We ran r2SCAN on monoclinic Mn-Pd-Pt compound Mn₂Pd₈Pt in C2/m and found that its number of electrons in occupied 3d states per Mn atom is 5.4, its DOS-weighted average of E − E_F over occupied Mn 3d states is -3.00 eV, its number of electrons in occupied 4d states per Pd atom is 9.3, its DOS-weighted average of E − E_F over occupied Pd 4d states is -2.62 eV, its number of electrons in occupied 5d states per Pt atom is 9.0 and its DOS-weighted average of E − E_F over occupied Pt 5d states is -2.76 eV.
We ran r2SCAN on tetragonal Ce1 O1 Sb1 Zn1 in P4/nmm and found that its number of electrons in occupied 5s states per Sb atom is 1.7, its DOS-weighted average of E − E_F over occupied Sb 5s states is -9.87 eV, its number of electrons in occupied 5p states per Sb atom is 4.3, its DOS-weighted average of E − E_F over occupied Sb 5p states is -3.05 eV, its number of electrons in occupied 2p states per O atom is 4.7 and its DOS-weighted average of E − E_F over occupied O 2p states is -4.84 eV.
We ran r2SCAN+rVV10 on Na2BaSnS4 in I-42m and found that its number of electrons in occupied 5p states per Ba atom is 6.0, its occupied Ba 5p band centre relative to the VBM is -11.97 eV, its number of electrons in occupied 5s states per Sn atom is 1.1, its occupied Sn 5s band centre relative to the VBM is -7.69 eV, its number of electrons in occupied 5p states per Sn atom is 2.0 and its number of electrons in occupied 3p states per S atom is 5.0.
When monoclinic rubidium bismuth neptunium telluride Rb₂BiNpTe₄ in P2/m is calculated with r2SCAN+rVV10, the number of electrons in occupied 4p states per Rb atom is 6.0, the occupied Rb 4p band centre relative to the VBM is -11.65 eV, the number of electrons in occupied 6s states per Bi atom is 2.0, the occupied Bi 6s band centre relative to the VBM is -10.99 eV, the number of electrons in occupied 6p states per Bi atom is 2.5 and the number of electrons in occupied 6d states per Np atom is 1.9.